compound & space group & theory & unit cell volume [Å³] & number of atoms in the cell & volume per atom [Å³] \\
\hline
LiAlS2 & I-42d & rev-vdW-DF2 & 316.7 & 16 & 19.79 \\